DFT results

Rb3MoH7 (space group Fmm2) by HSE06 -> calculated minimum direct band gap 3.24 eV
FeAlF6 (space group P-31c) by HSE06 -> calculated minimum direct band gap 5.55 eV
Zn4MnTe5 (space group I-4) by HSE06 -> calculated minimum direct band gap 2.54 eV, calculated Eg (with SOC) 2.31 eV
ZnRe2N4 (space group Pnnm) by HSE06 -> calculated minimum direct band gap 2.61 eV, calculated Eg (with SOC) 1.00 eV